Simulation summary

formula	symmetry	functional	net magnetic moment μ [μB per atom]
cubic RhSe$_{2}$ (rhodium diselenide)	Fd-3m	r²SCAN+rVV10	0.00